crystal, space group, case, method, result
BeSiBi2, "I-42d, no. 122", -, GGA-PBEsol, bulk modulus K 52 GPa
Cr5Ge3, "I4/mcm, no. 140", "(101) facet, terminated by a half-occupied layer of Cr, with Cr and Ge beneath", r²SCAN, work function Φ 4.15 eV